Simulation summary

formula; space group; theory; result
InB2N2As; Cm; DFT (PBE); "unit cell volume 406.3 Å³; number of atoms in the cell 24"
Nb6C; P-31m; DFT-LDA; unit cell volume (7 atoms) 114.2 Å³